DFT results

## niobium trialuminide (NbAl3) (#194)
r2SCAN results
conventional cell volume (8 atoms): 126.6 Å³

## ZrTaAlC (Cm)
PET-MAD-S 1.6 (machine-learned potential) results
cell volume: 375.7 Å³
number of formula units Z: 6

## K2InGaO4 (#82)
r2SCAN results
unit cell volume: 263.2 Å³
number of atoms in the cell: 16
volume per atom: 16.45 Å³

## Na3U2PuN6 (#12)
r2SCAN results
unit cell volume (Z = 2): 359.0 Å³
volume per atom: 14.96 Å³

## wurtzite boron phosphide
PET-MAD-S 1.6 (machine-learned potential) results
unit-cell volume: 46.84 Å³
number of atoms in the cell: 4

## YLaSi2 (Pmc21)
r2SCAN+SOC results
unit cell volume (Z = 2): 191.2 Å³

## ZrSiC2 (P63mc)
PET-OMAD-S (machine-learned potential) results
volume of the unit cell (8 atoms): 105.9 Å³

## LaCrCl5F (#107)
optPBE-vdW results
unit cell volume: 489.6 Å³
number of atoms in the cell: 16

## HfPdSi (#216)
PET-OMAD-S (machine-learned potential) results
unit cell volume (12 atoms): 216.1 Å³

## YbLuO2Cl2 (P2/m)
r2SCAN+D3(BJ) results
volume of the unit cell (Z = 2): 216.9 Å³

## CaCd2Zn5O8 (#156)
PBEsol results
unit cell volume: 214.5 Å³
number of atoms in the cell: 16

## silica (SiO2) (#148)
r2SCAN results
unit-cell volume (hexagonal axes, 108 atoms): 1847 Å³